Computed values

Cmce Bi2TeO6(010) on I41/a SrWO4(001) was studied in r2SCAN+rVV10, where its work of separation per unit area equals 1.35 J m⁻², its shortest interatomic distance across the interface equals 2.44 Å and its dipole potential step across the interface equals 0.992 eV. P21/m V2O5(001) on P-3m1 Ge2Sb2Te5(0001) was studied in r2SCAN+rVV10, where its work of separation per unit area equals 0.372 J m⁻², its shortest interatomic distance across the interface equals 2.90 Å and its dipole potential step across the interface equals 2.57 eV. the RbSmS₂(101̄4) [R3̄m]/BiNbO₄(100) [Pnna] interface was studied in r2SCAN+rVV10, where its work of separation per unit area equals 0.87 J m⁻², its shortest interatomic distance across the interface equals 2.30 Å and its dipole potential step across the interface equals -0.73 eV. the PdGe(111) [Pnma]/Nb₅Se₄(110) [I4/m] interface was studied in r2SCAN+rVV10, where its work of separation per unit area equals 1.50 J m⁻², its shortest interatomic distance across the interface equals 2.49 Å and its work function of PdGe minus that of Nb₅Se₄ equals 0.82 eV. Within r2SCAN+rVV10, the Ag(110) [Fm3̄m]/Ag₂BaSnS₄(001) [I222] interface, coincidence cell 2 (remark: this method failed a lab check: work of separation) is found to have a work of separation per unit area of 0.872 J m⁻². Within r2SCAN+rVV10, the BaMoO₃(100) [Pm3̄m]/TaN(100) [Fm3̄m] interface is found to have a work of separation per unit area of 2.00 J m⁻², a shortest interatomic distance across the interface of 2.06 Å and a work function of BaMoO₃ minus that of TaN of -0.0295 eV. Within r2SCAN+rVV10, the Ca₃WO₆(101̄) [P2₁/c]/AlInP₂(100) [P4̄m2] [zincblende (110)] interface is found to have a work of separation per unit area of 1.88 J m⁻², a shortest interatomic distance across the interface of 1.76 Å and a dipole potential step across the interface of -1.68 eV. the MgO(100) [Fm3̄m]/GaAs(100) [F4̄3m] interface, coincidence cell 2 was studied in r2SCAN+rVV10, where its work of separation per unit interface area equals 0.72 J m⁻², its shortest interatomic distance across the interface equals 2.01 Å and its potential energy step across the interfacial dipole layer equals -1.87 eV. Within r2SCAN+rVV10, the Ca₂Sn(001) [Pnma]/ZnS(100) [F4̄3m] interface is found to have a work of separation per unit area of 1.68 J m⁻², a shortest interatomic distance across the interface of 2.58 Å and a dipole potential step across the interface of -2.87 eV. the Pd(111) [Fm3̄m]/Lu₂Sn₂O₇(110) [Fd3̄m] interface was studied in r2SCAN+rVV10 (remark: this method failed a lab check: work of separation), where its work of separation per unit area equals 1.17 J m⁻². Within r2SCAN+rVV10, bilayer Ta₂CS₂ (remark: this method failed a lab check: work of separation) is found to have a separation energy per unit area of 0.389 J m⁻². Within r2SCAN+rVV10, Fm-3m AcH2(110) on P-6m2 WC(10-10) is found to have a work of separation per unit area of 2.17 J m⁻², a shortest interatomic distance across the interface of 2.52 Å and a work function of AcH₂ minus that of WC of -3.62 eV. Within r2SCAN+rVV10, the Ni₃Sn₄(001) [C2/m]/LuMg(100) [Pm3̄m] interface is found to have a work of separation per unit area of 2.71 J m⁻², a shortest interatomic distance across the interface of 2.49 Å and a work function of Ni₃Sn₄ minus that of LuMg of 1.22 eV. P-4m2 InGaSb2(100) [zincblende (110)] on F-43m GaSb(110) was studied in r2SCAN+rVV10, where its work of separation per unit interface area equals 1.31 J m⁻², its shortest interatomic distance across the interface equals 2.63 Å and its potential energy step across the interfacial dipole layer equals 0.02 eV. Within r2SCAN+rVV10, P63/mmc Ta4AlC3(0001) on P63/mmc AuSn(10-10) is found to have a work of separation per unit area of 3.15 J m⁻², a shortest interatomic distance across the interface of 2.81 Å and a work function of Ta₄AlC₃ minus that of AuSn of 0.550 eV. Within r2SCAN+rVV10, the NaI(100) [Fm3̄m]/CaTiSiO₅(100) [P2₁/c] interface is found to have a work of separation per unit area of 0.368 J m⁻², a shortest interatomic distance across the interface of 2.30 Å and a dipole potential step across the interface of 0.304 eV.